Computed values

According to r2SCAN, K3AlO3 (space group C2/m) has a formation energy from the elements of -2.17 eV per atom.

At the rVV10 level, B1 iron(II) oxide shows a formation energy from the elements of -1.01 eV per atom. In the lab, it shows a formation enthalpy of -272 kJ/mol.

At the r2SCAN level, a random alloy of BaSn0.619Zr0.381O3 (space group Pm-3m) shows a formation energy from the elements of -2.91 eV per atom.

At the OFR2 level, Pb2BiNbO6 (space group C2/m) shows a formation energy from the elements of -1.76 eV per atom.

According to optB88-vdW, MgGeTe2 (space group R-3m) has a formation energy from the elements of -0.50 eV per atom.

At the r2SCAN+rVV10 level, SrIn2Cl8 (space group P2/c) shows a formation energy from the elements of -1.79 eV per atom.

According to r2SCAN+U, sodium nickel phosphate (space group Cc) has a formation energy from the elements of -2.16 eV per atom.

At the r2SCAN+rVV10 level, PbAtBr2 (space group C2/m) shows a formation energy from the elements of -0.73 eV per atom.

At the PBEsol level, KBe4As3 (space group P4/mmm) shows a formation energy from the elements of -0.25 eV per atom.

According to r2SCAN+D3(BJ), tetragonal bismuth oxychloride has a formation energy from the elements of -1.49 eV per atom. As measured, BiOCl (P4/nmm) has a formation enthalpy of -366.9 kJ/mol, or -1.268 eV/atom (tetragonal, 298 K).

At the r2SCAN+rVV10 level, BiIn2Se4 (space group I4/m) shows a formation energy from the elements of -0.51 eV per atom.

According to r2SCAN, SrMgAg5 (space group I-4m2) has a formation energy from the elements of -0.20 eV per atom.

At the r2SCAN+rVV10, corrected for spin-orbit coupling level, Pb4(BO3)2(SO4) (space group P21/c) shows a formation energy from the elements of -1.76 eV per atom.

At the r2SCAN+rVV10 level, C5H12N2O (space group P21/c) shows a formation energy from the elements of -0.32 eV per atom.

According to AM05, Mn3CrRu4 (space group Im-3m) has a formation energy from the elements of 0.13 eV per atom.

According to r2SCAN, sainfeldite (Ca5(HAsO4)2(AsO4)2·4H2O) has a formation energy from the elements of -1.88 eV per atom.